Within r2SCAN, monoclinic AuBa2In2 (C2/m, no. 12) is found to have a volume of the conventional unit cell (20 atoms) of 685.0 Å³ and a volume per atom of 34.25 Å³.
tetragonal CoFe6 (I4/mmm, no. 139) was studied in PBEsol, where its unit cell volume (14 atoms) equals 153.3 Å³ and its volume per atom equals 10.95 Å³.
Within PET-OMat-S (machine-learned potential), PtAl2 (P-3m1) is found to have a volume of the unit cell of 47.32 Å³ and a number of formula units Z of 1.
Within PET-OMat-S (machine-learned potential), tetragonal Pb2Se5SnZn2 (I4mm, no. 107) is found to have a cell volume V (Z = 2) of 527.5 Å³.